Calculated properties

According to PBEsol, KAuPSe$_3$ (space group #12) (+1.2% uniaxial strain along [100]) has a V/N of 26.4 Å³/atom. According to r²SCAN+rVV10, RbPdSe (space group #12) has an interband part of Im ε(ω) at a photon energy of 3 eV of 1.3 and an interband part of Im ε(ω) at a photon energy of 5 eV of 5.4. At the r²SCAN level, delafossite CuRhO$_2$ (space group #166) shows a centre of the most intense infrared absorption band of 569 1/cm, an intensity of the strongest IR band of 1204 km/mol, a total infrared intensity of 1489 km/mol and a highest polar LO phonon frequency of 720 1/cm. At the r²SCAN level, Ti6N5 (space group C2/m) shows an unscreened plasma energy of the conduction electrons of 3.40 eV, a smallest principal value of unscreened ħω_p of 3.18 eV, a lowest plasmon energy ħω_pl of 12.46 eV, a −ε$_1$/ε$_2$ at 633 nm of 0.74, a solar absorptance of an opaque sample of 33 % and a fraction of daylight transmitted by a 10-nm-thick film of 25 %. At the PBEsol level, Mn2FePtPd2 (space group P4mm) (+3% uniaxial strain along [110]) (remark: not the ground state) shows a reflectance R at λ = 589 nm of 54.77 %, a n at 589 nm of 2.790, an extinction coefficient at 589 nm of 3.211, a n at 193 nm of 1.040 and an extinction coefficient at 193 nm of 1.725. According to r²SCAN+rVV10, Ba6IrP (space group P-31m) has a ħω_p of 1.65 eV, a v$_F$,rms of 2.73 ×10⁵ m/s, a resistivity–mean free path product (ρλ) of 53.4 ×10⁻¹⁶ Ω m², a smallest principal plasma frequency of 1.29 eV, a largest principal plasma frequency of 2.20 eV and an electrical resistivity times electron mean free path (ρ·λ) for transport along the best axis of 31.0 ×10⁻¹⁶ Ω m². At the rigid-ion Morse (force field) level, the (010) Mg$_2$ZrO$_4$ surface (space group #12) (8.3 Å film) shows a surface energy σ of 1.90 J m⁻². At the r²SCAN+rVV10 level, TaSi$_2$(10$\bar{1}$1) deposited on ZrSi(010), fit 3 shows an interface separation energy of 2.83 J m⁻², a shortest nearest-neighbour distance across the interface of 2.38 Å and a work function difference (TaSi$_2$ minus ZrSi) of 0.0565 eV. At the r²SCAN+U level, CaV$_4$O$_8$ (space group #8) shows a mean Bader effective charge Q$_B$ of Ca of 1.60 e, a mean Bader effective charge Q$_B$ of V of 2.08 e and a mean Bader effective charge Q$_B$ of O of -1.24 e. At the r²SCAN level, V2FeAl (space group I4/mmm) shows a net spin moment of 0.67 μB/atom. At the r²SCAN level, BaCoP (space group #64) shows a distance between the nearest cobalt and phosphorus atoms of 2.17 Å and a distance between the nearest barium and phosphorus atoms of 3.29 Å. At the HSE06 level, Sr2MnN3 (space group Cmce) shows a theoretical E$_g$^dir of 1.65 eV. According to r²SCAN, Cu$_2$SnF$_8$ (space group #12) has a highest phonon frequency ω$_{max}$ of 642 1/cm, a highest Γ-point LO phonon wavenumber of 642 1/cm, a first moment of the normalized phonon density of states of 275 1/cm, a Debye temperature θ$_D$ from the average phonon frequency of 528 K, a maximum phonon gap width Δω$_{max}$ of 36 1/cm and a ZPE of 51.2 meV per atom. At the r²SCAN level, the (10$\bar{1}$0) C14 NbMn$_2$ surface (Mn termination above 2 Nb) shows a vacuum work function of 4.02 eV. According to PBEsol, LiNbO3-type zinc metatitanate has an energy per atom referenced to the R$\bar{3}$ structure of 27.07 meV per atom. According to r²SCAN, VCo (space group #221) (on the lattice of VRu) (remark: without LO-TO splitting) has a highest-frequency Γ mode without LO–TO splitting of 200 1/cm. At the r²SCAN level, Pd8Ga2As (space group C2/m) shows a mean Bader effective charge Q$_B$ of Pd of -0.19 e, a mean Bader effective charge Q$_B$ of Ga of 0.67 e and a mean Bader effective charge Q$_B$ of As of 0.20 e. According to r²SCAN, Si on Zn's site in amorphous InGaZnO4 (mean over sites) (remark: the same calculation in HSE06 failed its lab check; a learned potential made the glass; only 3 of 6 sites gave a value) has a transition level ε(0/+2) measured from the VBM of 2.06 eV. At the r²SCAN level, EuNpN3 (space group Imma) shows a magnetization of 1.15 T and a spin polarization at the Fermi level of 93 %. According to r²SCAN, Ni$_7$B$_3$ (space group #186) has a density of states at the Fermi level of 0.48 per eV per atom. At the r²SCAN+rVV10 with HSE06 band edges level, BeAl$_2$O$_4$(100) on top of Bi$_2$TeO$_6$(110) shows a VBO (BeAl$_2$O$_4$ − Bi$_2$TeO$_6$) of 0.125 eV and a CBO (BeAl$_2$O$_4$ − Bi$_2$TeO$_6$) of 5.57 eV. Experiment gives CaPb2TeO6 (monoclinic) a density of 7.888 g/cm³ (X-ray density). According to r²SCAN, CaPb$_2$TeO$_6$ (space group #14) has a ΔE$_{hull}$ of 9 meV per atom, an E$_{coh}$ of 4.43 eV per atom, a volumetric mass density of 7.75 g/cc and a formation enthalpy with spin-orbit coupling of -1.650 eV per atom. At the HSE06 level, Ca$_2$RhNbO$_6$ (space group #14) shows a theoretical E$_g$^dir of 2.70 eV and a theoretical band gap in the presence of spin-orbit coupling of 2.66 eV. At the r²SCAN+U level, Mg$_6$ZnVO$_8$ (space group #123) shows a magnesium phonon band centre of 340 1/cm, a zinc phonon band centre of 182 1/cm, a vanadium phonon band centre of 291 1/cm and an oxygen phonon band centre of 435 1/cm. According to r²SCAN with HSE06 band edges, the point defect $\mathrm{As_{Si}}$ in silver orthosilicate (Ag$_4$SiO$_4$) (space group #86) (in equilibrium with the phases into which the crystal would decompose) has a charge-state 0 formation energy (E$_F$ at the VB maximum) of 1.50 eV and a charge-state -1 formation energy (E$_F$ at the VB maximum) of 3.59 eV. According to PBEsol, Na substituting for Mo in Mo3Al2C (space group P4132) (1 in 12) has a density of states within about 0.4 eV of the Fermi energy of 0.540 states/eV per atom. According to r²SCAN+rVV10, Fr2CrS2 (space group Ibam) has a m$_e$* (DOS) of 9.2 m_0, an effective conduction band density of states (300 K) of 7e+20 cm^-3, an energy distance to the next-lowest conduction band with the same spin orientation of 0.47 eV, a hole effective mass m$_h$* of 7.4 m_0, a valence-band density-of-states effective mass of 7.9 m_0 and a VB effective density of states at room temperature of 5.5e+20 cm^-3. At the r²SCAN+U level, BaZnMn2F8 (space group P2/m) shows an absolute value of eQV_zz/h at the zinc nucleus of 10.0 MHz, a max. NQR freq. (Zn) of 2.84 MHz, a V$_{zz}$ at the Mn nucleus of 4.82 ×10²¹ V/m², a (V$_{xx}$ − V$_{yy}$)/V$_{zz}$ at the Mn site of 0.72, an absolute value of eQV_zz/h at the manganese nucleus of 38.5 MHz and a max. NQR freq. (Mn) of 10.7 MHz. At the HSE06 level, Cu(NH$_3$)$_2$(C$_2$N$_3$)$_2$ (space group #14) shows a theoretical E$_{gap}$ of 3.87 eV. According to r²SCAN, AgAu$_6$ (space group #123) has an average interband contribution to Im(ε) in the 800–2500 nm range of 50. At the r²SCAN+rVV10 level, KLaTe$_2$(10$\bar{1}$1) deposited on Si(100), fit 2 shows a shortest nearest-neighbour distance across the interface of 2.53 Å and a dipole-induced potential shift at the interface of -1.18 eV. At the r²SCAN+SOC level, CaPbCr2O8 (space group P-3m1) shows a magnitude of the valence-band spin splitting of 0.00 meV, a linear spin-splitting coefficient for holes of 0.00 eV Å, a spin splitting Δ$_{CB}$ of 0.00 meV and a spin-splitting parameter α of the conduction band of 0.00 eV Å.